Calculated properties

Task: estimate the r2SCAN+rVV10 result for AcBiBr6 (P-6).
Answer: volume of the unit cell (8 atoms) 251.9 Å³ and volume per atom 31.49 Å³

Q: What does DFT (PBEsol) give for InGa4N2As3 (R3m)?
A: The volume of the unit cell (hexagonal axes, 30 atoms) is 564.1 Å³.

Task: estimate the DFT (PBE) result for K2PtSb2 (Cmcm).
Answer: volume of the unit cell 676.2 Å³ and number of atoms in the cell 20

Q: What does PET-OMat-S (machine-learned potential) give for FeRhPdGa (F-43m)?
A: The volume of the unit cell is 224.6 Å³, the number of formula units Z is 4 and the volume per atom is 14.04 Å³.

Q: What does DFT (LDA) give for Ba4Bi2S (I4/mmm)?
A: The volume of the unit cell (Z = 2) is 585.0 Å³.

Q: What does DFT (PBEsol) give for zinc-blende BP (F-43m)?
A: The volume of the unit cell is 92.42 Å³ and the number of formula units Z is 4.

Q: What does r2SCAN+U give for AgCuO2 (P63/mmc)?
A: The volume of the unit cell is 93.68 Å³ and the number of formula units Z is 2.

Task: estimate the DFT (PBEsol) result for AgSbF6 (R-3).
Answer: volume of the unit cell (hexagonal axes) 424.7 Å³ and number of atoms in the cell 24

Task: estimate the DFT (PBE) result for ordered AlAs0.25P0.75 (P-43m).
Answer: volume of the unit cell 171.9 Å³ and number of atoms in the cell 8

Q: What does DFT (r2SCAN) give for Zr2Fe3Co (R-3m)?
A: The volume of the unit cell (hexagonal axes, Z = 3) is 266.0 Å³.

Q: What does DFT (r2SCAN) give for Ag8Au2Zn3 (P-1)?
A: The volume of the unit cell (13 atoms) is 226.5 Å³.

Task: estimate the CHGNet 0.3.0 (machine-learned potential) result for In2AlAsSb2 (Pm).
Answer: volume of the unit cell (12 atoms) 380.6 Å³

Q: What does vdW-DF3-opt2 give for PtCdAgZn (P4mm)?
A: The volume of the unit cell is 66.77 Å³ and the number of atoms in the cell is 4.

Task: estimate the DFT (PBE) result for Cd2Ge2SSeTe2 (Pmm2).
Answer: volume of the unit cell 213.9 Å³, number of formula units Z 1 and volume per atom 26.73 Å³

Q: What does r2SCAN+rVV10 give for SnS (P212121)?
A: The volume of the unit cell is 405.3 Å³ and the number of atoms in the cell is 16.

Q: What does GFN1-xTB (tight binding) give for Ge7C (Amm2)?
A: The volume of the unit cell (Z = 2) is 343.4 Å³ and the volume per atom is 21.46 Å³.

Q: What does DFT (PBE) give for InSb?
A: The volume of the unit cell (Z = 4) is 292.0 Å³.

Q: What does SevenNet-l3i5 (machine-learned potential) give for Mn2BiS (R-3m)?
A: The volume of the unit cell (hexagonal axes) is 214.2 Å³, the number of formula units Z is 3 and the volume per atom is 17.85 Å³.

Task: estimate the DFT (r2SCAN) result for YRu2Al10 (Cmcm).
Answer: volume of the unit cell (Z = 4) 836.2 Å³ and volume per atom 16.08 Å³

Task: estimate the hybrid DFT (HSE06) result for Cs2GaF5 (P4/mmm).
Answer: volume of the unit cell 177.2 Å³ and number of formula units Z 1

Task: estimate the hybrid DFT (HSE06) result for MoSnPb (Ima2).
Answer: volume of the unit cell (12 atoms) 256.2 Å³

Task: estimate the r2SCAN+rVV10 result for Ba2Sc2SnSb (P4/nmm).
Answer: volume of the unit cell 398.2 Å³, number of formula units Z 2 and volume per atom 33.18 Å³

Task: estimate the DFT (LDA) result for SnGeSe2 (P4/mmm).
Answer: volume of the unit cell 93.35 Å³ and number of formula units Z 1

Q: What does PBE+U give for BaCr3Mn4O12 (R-3)?
A: The volume of the unit cell (hexagonal axes, Z = 3) is 651.6 Å³ and the volume per atom is 10.86 Å³.

Q: What does r2SCAN+rVV10 give for SnO2 (I4/m)?
A: The volume of the unit cell is 358.8 Å³ and the number of formula units Z is 8.

Task: estimate the DFT (r2SCAN) result for Al5Ga3P2Sb6 (Pm).
Answer: volume of the unit cell 432.1 Å³ and number of formula units Z 1

Q: What does PET-OMAD-S (machine-learned potential) give for CdTe?
A: The volume of the unit cell is 274.1 Å³ and the number of formula units Z is 4.

Q: What does PET-OMAD-S (machine-learned potential) give for InAl2Ga3N6 (P1)?
A: The volume of the unit cell (Z = 1) is 140.0 Å³.

Task: estimate the DFT (r2SCAN) result for SrInGa2 (Pnma).
Answer: volume of the unit cell (Z = 4) 399.2 Å³ and volume per atom 24.95 Å³

Q: What does LAK give for RaCaScNbO6 (F-43m)?
A: The volume of the unit cell is 562.1 Å³ and the number of atoms in the cell is 40.

Q: What does PET-MAD-S 1.6 (machine-learned potential) give for Pb2SiGe2C (P3m1)?
A: The volume of the unit cell (6 atoms) is 143.1 Å³.

Q: What does SevenNet-0 (machine-learned potential) give for ordered Sr0.5Ca0.5TaO3 (I-42m)?
A: The volume of the unit cell is 260.8 Å³ and the number of atoms in the cell is 20.